Computed values

Q: What does r²SCAN give for Zn3Ni in P6_3/mmc?
A: The permittivity at 633 nm (ε1) is -5.2 and the permittivity at 633 nm (ε2) is 8.7.